- trigonal SiO₂(011̄1) with a monoclinic LaNbO₄(110) overlayer: r2SCAN+rVV10 with HSE06 band edges valence-band edge of LaNbO₄ above that of SiO₂ 1.11 eV, conduction-band edge of LaNbO₄ above that of SiO₂ -1.49 eV
- R3m GeTe(11-20) on Fm-3m MgS(100): r2SCAN+rVV10 with HSE06 band edges valence-band edge of GeTe above that of MgS 1.37 eV, conduction-band edge of GeTe above that of MgS -1.76 eV
- tetragonal CuInSe₂(103) with a tetragonal AgAlSe₂(103) overlayer, coincidence cell 2: r2SCAN+rVV10 with HSE06 band edges (remark: not checked against measurements) valence-band edge of AgAlSe₂ above that of CuInSe₂ -0.68 eV, conduction-band edge of AgAlSe₂ above that of CuInSe₂ 0.89 eV
- cubic Si(100) with an orthorhombic TiP₂S₆(100) overlayer: r2SCAN+rVV10 with HSE06 band edges valence-band edge of TiP₂S₆ above that of Si -1.39 eV, conduction-band edge of TiP₂S₆ above that of Si -0.179 eV
- cubic FeSi(110) with a cubic AlAs(110) overlayer: r2SCAN+rVV10 with HSE06 band edges valence-band edge of AlAs above that of FeSi -0.54 eV, conduction-band edge of AlAs above that of FeSi -0.01 eV
- hexagonal MoTe₂(0001) with an orthorhombic Sr₂Ge(100) overlayer: r2SCAN+rVV10 with HSE06 band edges valence-band edge of Sr₂Ge above that of MoTe₂ 0.868 eV, conduction-band edge of Sr₂Ge above that of MoTe₂ 0.443 eV
- cubic GeTe(111) with a hexagonal MoSe₂(0001) overlayer: r2SCAN+rVV10 with HSE06 band edges valence-band edge of MoSe₂ above that of GeTe -0.82 eV, conduction-band edge of MoSe₂ above that of GeTe 0.30 eV
- tetragonal ZnSnAs₂(100) with a tetragonal AlInAs₂(001) [zincblende (100)] overlayer, coincidence cell 3: HSE06 hybrid DFT (remark: not checked against measurements) valence-band edge of AlInAs₂ above that of ZnSnAs₂ -0.35 eV, conduction-band edge of AlInAs₂ above that of ZnSnAs₂ 0.40 eV
- P212121 BaSiO3(001) on P-1 HfZrO4(110) [baddeleyite (110)]: r2SCAN+rVV10 with HSE06 band edges valence-band edge of BaSiO₃ above that of HfZrO₄ -1.13 eV, conduction-band edge of BaSiO₃ above that of HfZrO₄ -0.04 eV
- orthorhombic SrZnO₂(101) with an orthorhombic Ba₂ZnAs₂(010) overlayer: r2SCAN+rVV10 with HSE06 band edges valence-band edge of Ba₂ZnAs₂ above that of SrZnO₂ 2.61 eV, conduction-band edge of Ba₂ZnAs₂ above that of SrZnO₂ -0.13 eV
- cubic La₂O₃(110) with a tetragonal ZnGa₂Se₄(100) overlayer: r2SCAN+rVV10 with HSE06 band edges valence-band edge of ZnGa₂Se₄ above that of La₂O₃ -0.397 eV, conduction-band edge of ZnGa₂Se₄ above that of La₂O₃ -2.88 eV
- Pnnm FeAs2(101) on Pm-3m PbTiO3(100): r2SCAN+rVV10 with HSE06 band edges valence-band edge of FeAs₂ above that of PbTiO₃ 1.67 eV, conduction-band edge of FeAs₂ above that of PbTiO₃ 0.284 eV
- I-42d AgAlTe2(101) on P-4m2 CdZnTe2(100) [zincblende (110)]: r2SCAN+rVV10 with HSE06 band edges valence-band edge of AgAlTe₂ above that of CdZnTe₂ -0.14 eV, conduction-band edge of AgAlTe₂ above that of CdZnTe₂ 0.30 eV
- P42/nmc HfO2(101) on 6H SiC(0001)B: r2SCAN+rVV10 with HSE06 band edges valence-band edge of HfO₂ above that of SiC -1.99 eV, conduction-band edge of HfO₂ above that of SiC 1.40 eV
- Pmn21 Cu2HgSiSe4(010) on P3121 Se(10-10): r2SCAN+rVV10 with HSE06 band edges valence-band edge of Cu₂HgSiSe₄ above that of Se -0.02 eV, conduction-band edge of Cu₂HgSiSe₄ above that of Se -0.55 eV
- cubic GeTe(110) with a TiO₂(110) [P4₂/mnm] overlayer, coincidence cell 2: r2SCAN+rVV10 with HSE06 band edges valence-band edge of TiO₂ above that of GeTe -3.28 eV, conduction-band edge of TiO₂ above that of GeTe -0.191 eV
- palmierite-type Sr₃V₂O₈(011̄2) with a zircon-type HfSiO₄(110) overlayer, coincidence cell 2: r2SCAN+rVV10 with HSE06 band edges valence-band edge of HfSiO₄ above that of Sr₃V₂O₈ -1.32 eV, conduction-band edge of HfSiO₄ above that of Sr₃V₂O₈ 0.734 eV
- P3121 Te(10-10) on P42/mnm SnO2(101): r2SCAN+rVV10 with HSE06 band edges valence-band edge of Te above that of SnO₂ 2.81 eV, conduction-band edge of Te above that of SnO₂ 0.37 eV
- rhombohedral KLaTe₂(011̄2) with a rhombohedral BaGeF₆(112̄0) overlayer, coincidence cell 2: r2SCAN+rVV10 with HSE06 band edges valence-band edge of BaGeF₆ above that of KLaTe₂ -5.45 eV, conduction-band edge of BaGeF₆ above that of KLaTe₂ 1.15 eV
- Fd-3m Si(110) on F-43m GaAs(110): r2SCAN+rVV10 with dielectric-dependent hybrid r2SCAN band edges valence-band edge of Si above that of GaAs -0.21 eV [experiment: the interface of Si with GaAs: valence band offset = 0.05 eV (in size, (110) face, amorphous Si on GaAs(110), photoemission)]
- I-42d CdSiAs2(110) on Fm-3m YN(100): r2SCAN+rVV10 with HSE06 band edges valence-band edge of CdSiAs₂ above that of YN 0.59 eV, conduction-band edge of CdSiAs₂ above that of YN 0.98 eV
- P63mc AlN(0001)A on P63mc ZnO(0001)B, fit 4: r2SCAN+rVV10 with HSE06 band edges valence-band edge of AlN above that of ZnO 0.0595 eV, conduction-band edge of AlN above that of ZnO 3.18 eV [experiment: the interface of AlN with ZnO: valence band offset = 0.4 eV (in size, film, ZnO grown by plasma-enhanced MBE, XPS), conduction band offset = 3.3 eV (AlN's edge is the higher, film, ZnO grown by plasma-enhanced MBE, XPS)]
- hexagonal Al₅C₃N(0001) with a hexagonal WSe₂(0001) overlayer: r2SCAN+rVV10 with HSE06 band edges valence-band edge of WSe₂ above that of Al₅C₃N -0.44 eV, conduction-band edge of WSe₂ above that of Al₅C₃N -1.33 eV
- F-43m ZnSe(110) on P63/mmc YSF(10-10): r2SCAN+rVV10 with HSE06 band edges valence-band edge of ZnSe above that of YSF 0.70 eV, conduction-band edge of ZnSe above that of YSF -0.49 eV
- InSe(0001) [P6₃/mmc] with an orthorhombic GeS(001) overlayer: r2SCAN+rVV10 with HSE06 band edges valence-band edge of GeS above that of InSe 0.615 eV, conduction-band edge of GeS above that of InSe 1.18 eV
- orthorhombic Rb₂S₃(100) with a perovskite YScO₃(100) overlayer: r2SCAN+rVV10 with HSE06 band edges valence-band edge of YScO₃ above that of Rb₂S₃ -1.75 eV, conduction-band edge of YScO₃ above that of Rb₂S₃ 2.16 eV
- tetragonal Sr₂ZnN₂(001) with a rhombohedral Ba₂NF(101̄4) overlayer: r2SCAN+rVV10 with HSE06 band edges valence-band edge of Ba₂NF above that of Sr₂ZnN₂ -0.513 eV, conduction-band edge of Ba₂NF above that of Sr₂ZnN₂ -0.295 eV
- orthorhombic LaYO₃(110) with an orthorhombic InVO₄(011) overlayer: r2SCAN+rVV10 with HSE06 band edges valence-band edge of InVO₄ above that of LaYO₃ -1.44 eV, conduction-band edge of InVO₄ above that of LaYO₃ -3.15 eV
- InSe(0001) [P6̄m2] with a chalcopyrite CaGeN₂(110) overlayer: r2SCAN+rVV10 with HSE06 band edges valence-band edge of CaGeN₂ above that of InSe 0.28 eV, conduction-band edge of CaGeN₂ above that of InSe 3.18 eV
- R-3m RbHoO2(0001) on Fm-3m PbS(100): r2SCAN+rVV10 with HSE06 band edges (remark: 4f levels left out) valence-band edge of RbHoO₂ above that of PbS 0.32 eV
- cubic ScNiSb(110) with a cubic SrO(100) overlayer: r2SCAN+rVV10 with HSE06 band edges valence-band edge of SrO above that of ScNiSb -3.35 eV, conduction-band edge of SrO above that of ScNiSb 1.07 eV
- tetragonal MgF₂(110) with an orthorhombic Zn₂SnO₄(001) [spinel (100)] overlayer: r2SCAN+rVV10 with HSE06 band edges valence-band edge of Zn₂SnO₄ above that of MgF₂ 3.95 eV, conduction-band edge of Zn₂SnO₄ above that of MgF₂ -2.87 eV